Calculated properties

* orthorhombic Mg2SbO2(AsO4) (No. 63): r2SCAN+SOC valence-band spin splitting Δv 0.00 meV, valence-band spin-splitting coefficient α 0.00 eV Å, spin splitting of the conduction band 0.00 meV, conduction band spin splitting parameter αc 0.00 eV Å
* monoclinic (H3O)2SO4·6H2O (No. 9): r2SCAN+SOC valence-band spin splitting Δv 1 meV, spin splitting of the conduction band 0.00 meV